Simulation summary

Ca4CeN4 in C2/m
functional: r²SCAN
mean Ca Bader volume: 14.9 Å3
mean Ce Bader volume: 17.1 Å3
mean N Bader volume: 20.9 Å3

C10H4Cl6N2 in C2/c
functional: r2SCAN+rVV10
mean C Bader volume: 9.3 Å3
mean H Bader volume: 5.6 Å3
mean N Bader volume: 14.3 Å3
mean Cl Bader volume: 27.6 Å3

TlPt5Si in #123
functional: r²SCAN
mean Pt Bader volume: 18.2 Å3
mean Tl Bader volume: 15.8 Å3
mean Si Bader volume: 7.1 Å3

Ca2YAu3 in Cmmm
functional: r²SCAN
mean Ca Bader volume: 13.8 Å3
mean Y Bader volume: 15.4 Å3
mean Au Bader volume: 32.2 Å3

orthorhombic NH4H2PO4
functional: r2SCAN+rVV10
mean N Bader volume: 17.1 Å3
mean H Bader volume: 2.1 Å3
mean P Bader volume: 2.9 Å3
mean O Bader volume: 18.5 Å3

BiRb4F in #63
functional: r2SCAN+rVV10
mean Rb Bader volume: 32.4 Å3
mean Bi Bader volume: 80.7 Å3
mean F Bader volume: 17.8 Å3

Ga4Ba5Te4S7 in #44
functional: r2SCAN+rVV10
mean Ba Bader volume: 27.0 Å3
mean Ga Bader volume: 14.9 Å3
mean Te Bader volume: 43.7 Å3
mean S Bader volume: 31.3 Å3

PtMo6Ge in #200
functional: r²SCAN
mean Mo Bader volume: 14.7 Å3
mean Pt Bader volume: 18.8 Å3
mean Ge Bader volume: 15.4 Å3

ordered Cs0.5Rb1.5ThTe3 in #12
functional: r2SCAN+rVV10
mean Cs Bader volume: 38.7 Å3
mean Rb Bader volume: 31.5 Å3
mean Th Bader volume: 24.9 Å3
mean Te Bader volume: 54.5 Å3

Pd2Tl2O7 in #227
functional: r²SCAN
mean Tl Bader volume: 15.1 Å3
mean Pd Bader volume: 11.1 Å3
mean O Bader volume: 11.1 Å3

PdCoGe4 in #166
functional: r²SCAN
mean Co Bader volume: 12.4 Å3
mean Pd Bader volume: 18.3 Å3
mean Ge Bader volume: 16.8 Å3

Zn7Co5La in #44
functional: r²SCAN
mean La Bader volume: 20.0 Å3
mean Co Bader volume: 13.4 Å3
mean Zn Bader volume: 14.1 Å3

Na2Cu3Ge4O12 in P-1
functional: r2SCAN+U
mean Na Bader volume: 8.0 Å3
mean Cu Bader volume: 10.8 Å3
mean Ge Bader volume: 7.8 Å3
mean O Bader volume: 14.7 Å3

Rh4NbZr5 in #123
functional: r²SCAN
mean Zr Bader volume: 14.3 Å3
mean Nb Bader volume: 21.9 Å3
mean Rh Bader volume: 22.0 Å3

LuNaRb2Cl6 in #225
functional: r2SCAN+rVV10
mean Rb Bader volume: 30.2 Å3
mean Na Bader volume: 8.2 Å3
mean Lu Bader volume: 12.8 Å3
mean Cl Bader volume: 33.8 Å3

KH2ICl8 in P-1
functional: r2SCAN+rVV10
mean K Bader volume: 22.7 Å3
mean H Bader volume: 3.9 Å3
mean I Bader volume: 17.0 Å3
mean Cl Bader volume: 32.4 Å3